DFT results

Tl on AlGaN2(000-1) was studied in r2SCAN with HSE06 band edges (remark: this method failed its lab check), where its φ<sub>Bn</sub> equals 3.08 eV and its φ<sub>Bp</sub> equals 1.11 eV.

a film of NiB on BP(001) was studied in r2SCAN with HSE06 band edges (remark: this method failed its lab check), where its φ<sub>Bn</sub> equals 1.17 eV and its φ<sub>Bp</sub> equals 0.78 eV.

Within r2SCAN with HSE06 band edges, a film of Mg<sub>2</sub>La on AlN(0001) (remark: this method failed its lab check) is found to have a φ<sub>Bn</sub> of 2.57 eV and a φ<sub>Bp</sub> of 3.04 eV.

LaH<sub>2</sub>(110) (Fm-3m) on top of MgAl<sub>2</sub>O<sub>4</sub>(110) (Fd-3m) was studied in r2SCAN+rVV10 with HSE06 band edges (remark: this method failed a lab check: a barrier's change between two metals on one substrate), where its φ<sub>Bn</sub> equals 2.00 eV and its φ<sub>Bp</sub> equals 5.27 eV.

Within r2SCAN with HSE06 band edges, a film of PdTe on 3C-SiC(001) (remark: this method failed its lab check) is found to have a φ<sub>Bn</sub> of 0.63 eV and a φ<sub>Bp</sub> of 1.59 eV.

ErH2 on GaN(0001) was studied in r2SCAN with HSE06 band edges (remark: this method failed its lab check; 4f levels left out), where its φ<sub>Bn</sub> equals 0.83 eV and its φ<sub>Bp</sub> equals 2.32 eV.

ZrRu(100) (Pm-3m) on top of HfO<sub>2</sub>(001) (P4<sub>2</sub>/nmc) was studied in r2SCAN+rVV10 with HSE06 band edges (remark: this method failed a lab check: a barrier's change between two metals on one substrate), where its φ<sub>Bn</sub> equals 1.05 eV and its φ<sub>Bp</sub> equals 5.26 eV.

Within r2SCAN with hybrid band edges, an amorphous Si<sub>0.7</sub>Sr<sub>0.3</sub>O<sub>1.24</sub>N<sub>0.31</sub>/GaN gate stack (remark: a learned potential made the glass; this method failed a lab check: barrier for electrons) is found to have a ΔE<sub>c</sub> (barrier for electrons) of 2.747 eV.

a film of Lu on Ge(111) was studied in r2SCAN with HSE06 band edges, where its φ<sub>Bn</sub> equals 0.25 eV and its φ<sub>Bp</sub> equals 0.40 eV.

Within r2SCAN+rVV10 with HSE06 band edges, TaSb<sub>2</sub>(20-1) (C2/m) on top of LaAlO<sub>3</sub>(10-14) (R-3c) (remark: this method failed a lab check: a barrier's change between two metals on one substrate) is found to have a φ<sub>Bn</sub> of 1.62 eV and a φ<sub>Bp</sub> of 3.63 eV.

ZrSi<sub>2</sub>(010) (Cmcm) on top of CaGe<sub>2</sub>O<sub>5</sub>(10-1) (P-1), lattice match 3 was studied in r2SCAN+rVV10 with HSE06 band edges (remark: this method failed a lab check: a barrier's change between two metals on one substrate), where its φ<sub>Bn</sub> equals 1.42 eV and its φ<sub>Bp</sub> equals 3.25 eV.

Within r2SCAN+rVV10 with HSE06 band edges, Bi(01-12) (R-3m) on top of AlN(11-20) (P6<sub>3</sub>mc), lattice match 2 (remark: this method failed a lab check: a barrier's change between two metals on one substrate) is found to have a φ<sub>Bn</sub> of 2.96 eV and a φ<sub>Bp</sub> of 2.68 eV.

Within r2SCAN+rVV10 with HSE06 band edges, AuSn(10-11) (P6<sub>3</sub>/mmc) on top of BaHfN<sub>2</sub>(001) (P4/nmm) (remark: this method failed a lab check: a barrier's change between two metals on one substrate) is found to have a φ<sub>Bn</sub> of 1.37 eV and a φ<sub>Bp</sub> of 0.77 eV.

Within r2SCAN+rVV10 with HSE06 band edges, Cd(0001)/HfS<sub>2</sub> monolayer (remark: this method failed a lab check: a barrier's change between two contacts, against spectra) is found to have a φ<sub>Bn</sub> of 0.234 eV and a φ<sub>Bp</sub> of 1.819 eV.

an amorphous Ti<sub>0.8</sub>Mg<sub>0.2</sub>O<sub>1.8</sub>/4H-SiC gate stack was studied in r2SCAN with hybrid band edges (remark: a learned potential made the glass; this method failed a lab check: barrier for electrons), where its ΔE<sub>c</sub> (barrier for electrons) equals -0.355 eV.

a film of V<sub>3</sub>Si on H-terminated diamond(111) was studied in r2SCAN with HSE06 band edges (remark: this method failed its lab check), where its φ<sub>Bn</sub> equals 4.74 eV and its φ<sub>Bp</sub> equals 0.56 eV.

Within r2SCAN+rVV10 with HSE06 band edges, Pd(111) (Fm-3m) on top of NiCl<sub>2</sub>(0001) (R-3m) (remark: this method failed a lab check: a barrier's change between two metals on one substrate) is found to have a φ<sub>Bn</sub> of 1.25 eV and a φ<sub>Bp</sub> of 2.98 eV.

Within r2SCAN+rVV10 with HSE06 band edges, NiAl(110) on YAlO3(100) (orthorhombic perovskite structure) is found to have a φ<sub>Bn</sub> of 3.13 eV.

Within r2SCAN+rVV10 with HSE06 band edges, Ir(111) (Fm-3m) on top of SiC<sub>2</sub>N<sub>4</sub>(111) (Pn-3m) (remark: this method failed a lab check: a barrier's change between two metals on one substrate) is found to have a φ<sub>Bn</sub> of 2.96 eV and a φ<sub>Bp</sub> of 2.60 eV.

MoO<sub>2</sub>(100) (P4<sub>2</sub>/mnm) on top of AcBr<sub>3</sub>(10-10) (P6<sub>3</sub>/m) was studied in r2SCAN+rVV10 with HSE06 band edges (remark: this method failed a lab check: a barrier's change between two metals on one substrate), where its φ<sub>Bn</sub> equals 3.22 eV and its φ<sub>Bp</sub> equals 1.71 eV.

I4/mmm In(001) on P-4m2 Ga2AsP(100) [zincblende (110)] was studied in r2SCAN+rVV10 with HSE06 band edges (remark: this method failed a lab check: a barrier's change between two metals on one substrate), where its φ<sub>Bn</sub> equals 1.18 eV and its φ<sub>Bp</sub> equals 0.58 eV.

Within r2SCAN with HSE06 band edges, a film of VH<sub>2</sub> on AlN(0001) (remark: this method failed its lab check) is found to have a φ<sub>Bn</sub> of 1.55 eV and a φ<sub>Bp</sub> of 4.06 eV.

TaNi<sub>3</sub>(010) (Pmmn) on top of CuI(110) (F-43m) was studied in r2SCAN+rVV10 with HSE06 band edges (remark: this method failed a lab check: a barrier's change between two metals on one substrate), where its φ<sub>Bn</sub> equals 1.43 eV and its φ<sub>Bp</sub> equals 1.13 eV.

Within r2SCAN with HSE06 band edges, a film of Sn on AlN(000-1) (remark: this method failed its lab check) is found to have a φ<sub>Bn</sub> of 3.03 eV and a φ<sub>Bp</sub> of 2.57 eV.